Calculated properties

Q: What does PET-OMat-S (machine-learned potential) give for Al3 Ga1 In2 Sb6 in #156 (remark: without LO-TO splitting)?
A: The maximum zone-center phonon frequency (no LO-TO splitting) is 307 cm⁻¹.

Task: estimate the DFT-r2SCAN result for P2 Rb2 Si1 in #72 (with the lattice vectors of K₂SiP₂) (remark: without LO-TO splitting).
Answer: maximum zone-center phonon frequency (no LO-TO splitting) 501 cm⁻¹

Q: What does r2SCAN+U give for sarcopside Fe₃(PO₄)₂ in #14 (remark: without LO-TO splitting)?
A: The maximum zone-center phonon frequency (no LO-TO splitting) is 1135 cm⁻¹.

Q: What does EAM (force field) give for Ag1 Mg2 Ni1 in #225 (remark: without LO-TO splitting)?
A: The maximum zone-center phonon frequency (no LO-TO splitting) is 263 cm⁻¹.

Q: What does r2SCAN+rVV10 give for CsGeTaS5 in P-1 (remark: has imaginary modes; without LO-TO splitting)?
A: The maximum zone-center phonon frequency (no LO-TO splitting) is 429 cm⁻¹.

Q: What does DFT-PBEsol give for AgCuTlInTe4 in I-4 (remark: without LO-TO splitting)?
A: The maximum zone-center phonon frequency (no LO-TO splitting) is 174 cm⁻¹.

Q: What does DFT-PBEsol give for H1 N1 Zr1 in #216 (remark: without LO-TO splitting)?
A: The maximum zone-center phonon frequency (no LO-TO splitting) is 1139 cm⁻¹.

Task: estimate the DFT-r2SCAN result for Cd1 Sn1 Sr1 in #186 (remark: without LO-TO splitting).
Answer: maximum zone-center phonon frequency (no LO-TO splitting) 148 cm⁻¹

Q: What does r2SCAN+D3(BJ) give for In2 La2 S1 Se5 in #8 (remark: without LO-TO splitting)?
A: The maximum zone-center phonon frequency (no LO-TO splitting) is 260 cm⁻¹.

Q: What does DFT-r2SCAN give for Ga1 In2 P3 Y6 in #12 (biaxial ε_∥ = +0.5%, (010) plane) (remark: without LO-TO splitting)?
A: The maximum zone-center phonon frequency (no LO-TO splitting) is 306 cm⁻¹.

Q: What does PET-MAD-S 1.6 (machine-learned potential) give for Bi3 Ga7 P2 Sb2 in #160 (remark: without LO-TO splitting)?
A: The maximum zone-center phonon frequency (no LO-TO splitting) is 352 cm⁻¹.

Q: What does DFT-r2SCAN give for 2H-Ag (+2% (112̄0) biaxial strain, out-of-plane dimension fixed) (remark: without LO-TO splitting)?
A: The maximum zone-center phonon frequency (no LO-TO splitting) is 140 cm⁻¹.

Task: estimate the DFT-r2SCAN result for Be1 Na6 S4 in #186 (remark: without LO-TO splitting).
Answer: maximum zone-center phonon frequency (no LO-TO splitting) 458 cm⁻¹

Task: estimate the DFT-PBEsol result for As4 Mn5 Sb1 in #71 (remark: without LO-TO splitting).
Answer: maximum zone-center phonon frequency (no LO-TO splitting) 282 cm⁻¹

Task: estimate the DFT-r2SCAN result for Ti4P3 in I-43d (remark: without LO-TO splitting).
Answer: maximum zone-center phonon frequency (no LO-TO splitting) 403 cm⁻¹

Q: What does DFT-r2SCAN give for n = 3 Ruddlesden–Popper Sr₄Ti₃O₁₀ (remark: without LO-TO splitting)?
A: The maximum zone-center phonon frequency (no LO-TO splitting) is 737 cm⁻¹.

Q: What does DFT-HSE06 give for Ca1 Mn1 Pt1 Si2 in #119 (remark: without LO-TO splitting)?
A: The maximum zone-center phonon frequency (no LO-TO splitting) is 372 cm⁻¹.

Q: What does DFT-r2SCAN give for Cd3 S3 Se2 Zn2 in #160 (remark: without LO-TO splitting)?
A: The maximum zone-center phonon frequency (no LO-TO splitting) is 322 cm⁻¹.

Q: What does DFT-PBEsol give for Be1 Cd5 Te6 in #146 (remark: without LO-TO splitting)?
A: The maximum zone-center phonon frequency (no LO-TO splitting) is 402 cm⁻¹.

Task: estimate the DFT-HSE06 result for C2 Hf2 Zr1 in #166 (remark: without LO-TO splitting).
Answer: maximum zone-center phonon frequency (no LO-TO splitting) 596 cm⁻¹

Q: What does PET-OMAD-S (machine-learned potential) give for Ag1 Mg1 Pd1 Zr1 in #216 (remark: without LO-TO splitting)?
A: The maximum zone-center phonon frequency (no LO-TO splitting) is 250 cm⁻¹.

Task: estimate the r2SCAN+rVV10 result for As1 Ga3 Se2 Te1 in #8 (remark: without LO-TO splitting).
Answer: maximum zone-center phonon frequency (no LO-TO splitting) 289 cm⁻¹

Task: estimate the DFT-r2SCAN result for O5 Ta2 in #8 (remark: without LO-TO splitting).
Answer: maximum zone-center phonon frequency (no LO-TO splitting) 951 cm⁻¹

Q: What does DFT-r2SCAN give for Mg1 Pb1 Sn2 Te4 in #10 (biaxial ε_∥ = +3%, (001) plane) (remark: without LO-TO splitting)?
A: The maximum zone-center phonon frequency (no LO-TO splitting) is 153 cm⁻¹.

Q: What does CAM-B3LYP give for In2Al3Sb5 in I-4m2 (at 1 GPa) (remark: without LO-TO splitting)?
A: The maximum zone-center phonon frequency (no LO-TO splitting) is 347 cm⁻¹.

Q: What does PET-OMat-S (machine-learned potential) give for As2 Ca1 Lu1 Ni2 in #164 (remark: without LO-TO splitting)?
A: The maximum zone-center phonon frequency (no LO-TO splitting) is 268 cm⁻¹.

Q: What does HSEsol give for C1 Si5 in #156 (at 2 GPa) (remark: without LO-TO splitting)?
A: The maximum zone-center phonon frequency (no LO-TO splitting) is 772 cm⁻¹.

Q: What does SevenNet-0 (machine-learned potential) give for Ge1 Hf2 N1 in #194 (remark: without LO-TO splitting)?
A: The maximum zone-center phonon frequency (no LO-TO splitting) is 410 cm⁻¹.

Q: What does DFT-HSE06 give for Na3Ag3Sb2 in R-3m (-1% uniaxial strain along [0001]) (remark: without LO-TO splitting)?
A: The maximum zone-center phonon frequency (no LO-TO splitting) is 216 cm⁻¹.

Q: What does DFT-PBEsol give for Ag1 Au1 La1 Pd1 in #47 (remark: without LO-TO splitting)?
A: The maximum zone-center phonon frequency (no LO-TO splitting) is 144 cm⁻¹.

Task: estimate the DFT-PBEsol result for Pt1 Sc6 Se2 in #189 (remark: without LO-TO splitting).
Answer: maximum zone-center phonon frequency (no LO-TO splitting) 276 cm⁻¹

Task: estimate the DFT-r2SCAN result for Ca2Pd4SiGeP2 in Amm2 (remark: without LO-TO splitting).
Answer: maximum zone-center phonon frequency (no LO-TO splitting) 415 cm⁻¹